Simulation summary

## mercuric sulfate [Pmn2$_1$], n-type carriers
r2SCAN + spin-orbit coupling results
Seebeck coefficient α for a doping density of 1e+18/cm³ at 900 K: -516 uV/K
Seebeck coefficient α for a doping density of 1e+19/cm³ at 900 K: -320 uV/K
Seebeck coefficient α for a doping density of 1e+20/cm³ at 900 K: -142 uV/K

## SrCaAs$_2$O$_7$ [P$\bar{1}$], mobile holes (h⁺)
r2SCAN + spin-orbit coupling results
remark: The holes are so heavy that they may hop rather than move in bands, which the calculation assumes
Seebeck coefficient α for a doping density of 1e+18/cm³ at 900 K: 856 uV/K
Seebeck coefficient α for a doping density of 1e+19/cm³ at 900 K: 657 uV/K
Seebeck coefficient α for a doping density of 1e+20/cm³ at 900 K: 459 uV/K
Seebeck coefficient α for a doping density of 1e+21/cm³ at 900 K: 262 uV/K

## YAg$_2$ScO$_4$ [P$\bar{3}$m1], mobile holes (h⁺)
r2SCAN + spin-orbit coupling results
Seebeck coefficient α for a doping density of 1e+18/cm³ at 900 K: 862 uV/K
Seebeck coefficient α for a doping density of 1e+19/cm³ at 900 K: 664 uV/K
Seebeck coefficient α for a doping density of 1e+20/cm³ at 900 K: 465 uV/K
Seebeck coefficient α for a doping density of 1e+21/cm³ at 900 K: 267 uV/K

## C5H5N2NaO4 [P-1], electrons
HSE06 + spin-orbit coupling results
remark: The electrons are so heavy that they may hop rather than move in bands, which the calculation assumes
Seebeck coefficient α for a doping density of 1e+18/cm³ at 900 K: -791 uV/K
Seebeck coefficient α for a doping density of 1e+19/cm³ at 900 K: -592 uV/K
Seebeck coefficient α for a doping density of 1e+20/cm³ at 900 K: -393 uV/K
Seebeck coefficient α for a doping density of 1e+21/cm³ at 900 K: -190 uV/K

## SrTa2O6 [P-31m], holes
HSE06 + spin-orbit coupling results
Seebeck coefficient α for a doping density of 1e+18/cm³ at 900 K: 854 uV/K
Seebeck coefficient α for a doping density of 1e+19/cm³ at 900 K: 656 uV/K
Seebeck coefficient α for a doping density of 1e+20/cm³ at 900 K: 458 uV/K
Seebeck coefficient α for a doping density of 1e+21/cm³ at 900 K: 261 uV/K

## MgZn$_3$W$_4$O$_{16}$ [P2], n-type carriers
r2SCAN + spin-orbit coupling results
Seebeck coefficient α for a doping density of 1e+18/cm³ at 900 K: -740 uV/K
Seebeck coefficient α for a doping density of 1e+19/cm³ at 900 K: -542 uV/K
Seebeck coefficient α for a doping density of 1e+20/cm³ at 900 K: -346 uV/K
Seebeck coefficient α for a doping density of 1e+21/cm³ at 900 K: -163 uV/K

## InS [Pnnm], holes
HSE06 + spin-orbit coupling results
Seebeck coefficient α for a doping density of 1e+18/cm³ at 900 K: 651 uV/K
Seebeck coefficient α for a doping density of 1e+19/cm³ at 900 K: 453 uV/K
Seebeck coefficient α for a doping density of 1e+20/cm³ at 900 K: 262 uV/K
Seebeck coefficient α for a doping density of 1e+21/cm³ at 900 K: 113 uV/K

## 8H-silicon carbide [P6$_3$mc], n-type carriers
r2SCAN + spin-orbit coupling results
Seebeck coefficient α for a doping density of 1e+18/cm³ at 900 K: -636 uV/K
Seebeck coefficient α for a doping density of 1e+19/cm³ at 900 K: -439 uV/K
Seebeck coefficient α for a doping density of 1e+20/cm³ at 900 K: -247 uV/K
Seebeck coefficient α for a doping density of 1e+21/cm³ at 900 K: -84 uV/K

## SrCaGe [Pnma], electrons
HSE06 + spin-orbit coupling results
Seebeck coefficient α for a doping density of 1e+18/cm³ at 900 K: -466 uV/K
Seebeck coefficient α for a doping density of 1e+19/cm³ at 900 K: -342 uV/K
Seebeck coefficient α for a doping density of 1e+20/cm³ at 900 K: -180 uV/K
Seebeck coefficient α for a doping density of 1e+21/cm³ at 900 K: -100 uV/K

## Ba7Bi4O [C2/m], electrons
r2SCAN + spin-orbit coupling results
remark: The undoped crystal's own electrons and holes change the coefficient by 10 μV/K or more up to 10¹⁸ per cm³ at 900 K, and the second set's often at heavier doping and lower temperature too. Those values hang on the gap, and on giving electrons and holes the same relaxation time. r2SCAN usually makes a gap too narrow. HSE06 gives these bands a gap of 1.09 eV
Seebeck coefficient α for a doping density of 1e+18/cm³ at 900 K: -490 uV/K
Seebeck coefficient α for a doping density of 1e+19/cm³ at 900 K: -499 uV/K
Seebeck coefficient α for a doping density of 1e+20/cm³ at 900 K: -310 uV/K
Seebeck coefficient α for a doping density of 1e+21/cm³ at 900 K: -114 uV/K

## GeAs$_4$Te$_7$ [P$\bar{3}$m1], mobile holes (h⁺)
r2SCAN + spin-orbit coupling results
remark: The undoped crystal's own electrons and holes change the coefficient by 10 μV/K or more up to 10¹⁸ per cm³ at 300 K, up to 10¹⁹ at 600 K and up to 10²⁰ at 900 K, and the second set's often at heavier doping and lower temperature too. Those values, of which some even have their sign reversed, hang on the gap, and on giving electrons and holes the same relaxation time. r2SCAN usually makes a gap too narrow
Seebeck coefficient α for a doping density of 1e+20/cm³ at 900 K: 157 uV/K
Seebeck coefficient α for a doping density of 1e+21/cm³ at 900 K: 81 uV/K

## Cd$_4$ZnO$_5$ [R3m], n-type carriers
r2SCAN + spin-orbit coupling results
remark: The undoped crystal's own electrons and holes change the coefficient by 10 μV/K or more up to 10¹⁸ per cm³ at 300 K, up to 10¹⁹ at 600 K and up to 10¹⁹ at 900 K, and the second set's often at heavier doping and lower temperature too. Those values hang on the gap, and on giving electrons and holes the same relaxation time. r2SCAN usually makes a gap too narrow
Seebeck coefficient α for a doping density of 1e+18/cm³ at 900 K: -108 uV/K
Seebeck coefficient α for a doping density of 1e+19/cm³ at 900 K: -111 uV/K
Seebeck coefficient α for a doping density of 1e+20/cm³ at 900 K: -74 uV/K

## Ba$_2$HfO$_4$ [I4/mmm], mobile holes (h⁺)
r2SCAN + spin-orbit coupling results
Seebeck coefficient α for a doping density of 1e+18/cm³ at 900 K: 821 uV/K
Seebeck coefficient α for a doping density of 1e+19/cm³ at 900 K: 623 uV/K
Seebeck coefficient α for a doping density of 1e+20/cm³ at 900 K: 425 uV/K
Seebeck coefficient α for a doping density of 1e+21/cm³ at 900 K: 230 uV/K

## Ba2SiS4 [Pnma], holes
HSE06 + spin-orbit coupling results
Seebeck coefficient α for a doping density of 1e+18/cm³ at 900 K: 772 uV/K
Seebeck coefficient α for a doping density of 1e+19/cm³ at 900 K: 573 uV/K
Seebeck coefficient α for a doping density of 1e+20/cm³ at 900 K: 375 uV/K
Seebeck coefficient α for a doping density of 1e+21/cm³ at 900 K: 176 uV/K

## MgCd$_3$Te$_4$ [Amm2], mobile holes (h⁺)
HSE06 + spin-orbit coupling results
Seebeck coefficient α for a doping density of 1e+18/cm³ at 900 K: 634 uV/K
Seebeck coefficient α for a doping density of 1e+19/cm³ at 900 K: 436 uV/K
Seebeck coefficient α for a doping density of 1e+20/cm³ at 900 K: 244 uV/K
Seebeck coefficient α for a doping density of 1e+21/cm³ at 900 K: 88 uV/K

## silver(I) nitrate [R3m], mobile holes (h⁺)
r2SCAN + spin-orbit coupling results
Seebeck coefficient α for a doping density of 1e+18/cm³ at 900 K: 861 uV/K
Seebeck coefficient α for a doping density of 1e+19/cm³ at 900 K: 662 uV/K
Seebeck coefficient α for a doping density of 1e+20/cm³ at 900 K: 464 uV/K
Seebeck coefficient α for a doping density of 1e+21/cm³ at 900 K: 267 uV/K

## Pt$_2$SeS [P$\bar{4}$m2], n-type carriers
r2SCAN + spin-orbit coupling results
remark: The undoped crystal's own electrons and holes change the coefficient by 10 μV/K or more up to 10¹⁹ per cm³ at 600 K and up to 10¹⁹ at 900 K, and the second set's often at heavier doping and lower temperature too. Those values hang on the gap, and on giving electrons and holes the same relaxation time. r2SCAN usually makes a gap too narrow. HSE06 gives these bands a gap of 1.38 eV
Seebeck coefficient α for a doping density of 1e+18/cm³ at 900 K: -21 uV/K
Seebeck coefficient α for a doping density of 1e+19/cm³ at 900 K: -149 uV/K
Seebeck coefficient α for a doping density of 1e+20/cm³ at 900 K: -251 uV/K
Seebeck coefficient α for a doping density of 1e+21/cm³ at 900 K: -116 uV/K

## Lu$_2$MgGe$_2$ [P4/mbm], mobile holes (h⁺)
r2SCAN + spin-orbit coupling results
remark: The undoped crystal's own electrons and holes change the coefficient by 10 μV/K or more up to 10²¹ per cm³ at 300 K, up to 10²¹ at 600 K and up to 10²¹ at 900 K, and the second set's often at heavier doping and lower temperature too. Those values hang on the overlap, and on giving electrons and holes the same relaxation time. r2SCAN can close a real gap. HSE06 gives these bands no gap
Seebeck coefficient α for a doping density of 1e+18/cm³ at 900 K: 7 uV/K
Seebeck coefficient α for a doping density of 1e+19/cm³ at 900 K: 7 uV/K
Seebeck coefficient α for a doping density of 1e+20/cm³ at 900 K: 7 uV/K
Seebeck coefficient α for a doping density of 1e+21/cm³ at 900 K: 6 uV/K

## thallous oxide [R$\bar{3}$m], n-type carriers
r2SCAN + spin-orbit coupling results
remark: The undoped crystal's own electrons and holes change the coefficient by 10 μV/K or more up to 10¹⁸ per cm³ at 600 K and up to 10¹⁹ at 900 K, and the second set's often at heavier doping and lower temperature too. Those values hang on the gap, and on giving electrons and holes the same relaxation time. r2SCAN usually makes a gap too narrow. HSE06 gives these bands a gap of 0.89 eV
Seebeck coefficient α for a doping density of 1e+18/cm³ at 900 K: -226 uV/K
Seebeck coefficient α for a doping density of 1e+19/cm³ at 900 K: -366 uV/K
Seebeck coefficient α for a doping density of 1e+20/cm³ at 900 K: -223 uV/K
Seebeck coefficient α for a doping density of 1e+21/cm³ at 900 K: -84 uV/K

## AgScP2S6 [P-31c], holes
r2SCAN + spin-orbit coupling results
Seebeck coefficient α for a doping density of 1e+18/cm³ at 900 K: 833 uV/K
Seebeck coefficient α for a doping density of 1e+19/cm³ at 900 K: 634 uV/K
Seebeck coefficient α for a doping density of 1e+20/cm³ at 900 K: 436 uV/K
Seebeck coefficient α for a doping density of 1e+21/cm³ at 900 K: 237 uV/K

## BaSrAg$_2$As$_2$ [P$\bar{3}$m1], mobile holes (h⁺)
r2SCAN + spin-orbit coupling results
remark: The undoped crystal's own electrons and holes change the coefficient by 10 μV/K or more up to 10¹⁸ per cm³ at 600 K and up to 10¹⁹ at 900 K, and the second set's often at heavier doping and lower temperature too. Those values hang on the gap, and on giving electrons and holes the same relaxation time. r2SCAN usually makes a gap too narrow. HSE06 gives these bands a gap of 0.52 eV
Seebeck coefficient α for a doping density of 1e+18/cm³ at 900 K: 99 uV/K
Seebeck coefficient α for a doping density of 1e+19/cm³ at 900 K: 208 uV/K
Seebeck coefficient α for a doping density of 1e+20/cm³ at 900 K: 148 uV/K

## MgZnSe$_2$ [Pmn2$_1$], n-type carriers
r2SCAN + spin-orbit coupling results
Seebeck coefficient α for a doping density of 1e+18/cm³ at 900 K: -418 uV/K
Seebeck coefficient α for a doping density of 1e+19/cm³ at 900 K: -227 uV/K
Seebeck coefficient α for a doping density of 1e+20/cm³ at 900 K: -81 uV/K

## RuAl$_2$ [I4/mmm], mobile holes (h⁺)
r2SCAN + spin-orbit coupling results
remark: The undoped crystal's own electrons and holes change the coefficient by 10 μV/K or more up to 10¹⁹ per cm³ at 300 K, up to 10²⁰ at 600 K and up to 10²⁰ at 900 K, and the second set's often at heavier doping and lower temperature too. Those values hang on the overlap, and on giving electrons and holes the same relaxation time. HSE06 gives these bands a gap of 0.45 eV
Seebeck coefficient α for a doping density of 1e+18/cm³ at 900 K: 64 uV/K
Seebeck coefficient α for a doping density of 1e+19/cm³ at 900 K: 66 uV/K
Seebeck coefficient α for a doping density of 1e+20/cm³ at 900 K: 88 uV/K
Seebeck coefficient α for a doping density of 1e+21/cm³ at 900 K: 103 uV/K

## TiP2S6 [Fdd2], holes
r2SCAN + spin-orbit coupling results
Seebeck coefficient α for a doping density of 1e+18/cm³ at 900 K: 753 uV/K
Seebeck coefficient α for a doping density of 1e+19/cm³ at 900 K: 556 uV/K
Seebeck coefficient α for a doping density of 1e+20/cm³ at 900 K: 357 uV/K
Seebeck coefficient α for a doping density of 1e+21/cm³ at 900 K: 156 uV/K